DFT results

Calculations on Cs2LiTlCl6 in Fm-3m, no. 225 with HSE yield a computed E_gap of 2.89 eV. With HSE, we obtain for C14H12CuN4O4 in P21/c, no. 14 a computed E_gap of 3.93 eV. Calculations on CaSnSe2 in P4/nmm with HSE yield a computed E_gap of 0.63 eV. Calculations on RbTaTeO6 in Imma with HSE yield a computed E_gap of 4.11 eV. With HSE, we obtain for Rb2HgSnSe4 in I-42m, no. 121 a computed E_gap of 2.44 eV. Calculations on C2N2O3 in Pnma, no. 62 with evGW@r2SCAN yield a computed E_gap of 7.70 eV. Calculations on Ba2Lu2CuAgS6 in Amm2, no. 38 with r²SCAN yield a computed E_gap of 1.54 eV. Calculations on Zr2TiC3 in I4/mmm, no. 139 with LDA yield a computed E_gap of 0.00 eV. Calculations on C18H13Br in P-1, no. 2 with r2SCAN+rVV10 yield a computed E_gap of 3.42 eV. Calculations on ordered SrSe0.5Te0.5 in R-3m, no. 166 with GGA-PBEsol yield a computed E_gap of 1.60 eV. With HISS, we obtain for chromium(III) oxychloride in Pmmn, no. 59 (r2SCAN+U+rVV10 relaxed structure) a computed E_gap of 4.44 eV. As measured, it has a band gap of 2.8 eV. With HSE, we obtain for antimony pentasulfide in P21/c, no. 14 a computed E_gap of 1.78 eV. Calculations on MgGa2TeSe6 in C2/c, no. 15 with HSE yield a computed E_gap of 1.46 eV. Calculations on K2Am3O6 in C2/m, no. 12 with HSE yield a computed E_gap of 0.12 eV. With r²SCAN, we obtain for chalcopyrite copper indium diselenide in I-42d, no. 122 a computed E_gap of 0.00 eV. In the lab, it shows a band gap of 1.02 eV (chalcopyrite, approximate). Calculations on BaNiTeO6 in P312, no. 149 with GW (G0W0 from r2SCAN) yield a computed E_gap of 2.83 eV. Calculations on CeAm2N3 in Immm, no. 71 with HSE yield a computed E_gap of 0.00 eV. Calculations on calcite-type iron borate in R-3c, no. 167 with r2SCAN+U yield a computed E_gap of 2.63 eV. Calculations on YbAlV2O8 in C2/m, no. 12 with HSE yield a computed E_gap of 4.20 eV. Calculations on ordered Sr0.2Ba0.8Se0.8S0.2 in Immm, no. 71 with r²SCAN yield a computed E_gap of 2.45 eV. With HISS, we obtain for a (100)-oriented surface of CaPdBN in P4/nmm, no. 129 (13.1 Å thick layer) a computed E_gap of 0.38 eV. Calculations on Ca3LaMg4 in P4/mmm with r²SCAN yield a computed E_gap of 0.00 eV. Calculations on CuFeCr2O7 in P1 with HSE yield a computed E_gap of 1.78 eV. Calculations on kotulskite (palladium monotelluride) in P63/mmc, no. 194 with r2SCAN+rVV10 yield a computed E_gap of 0.00 eV. As measured, PdTe (P63/mmc) has a band gap of 0 eV (NiAs type, a metal, no gap).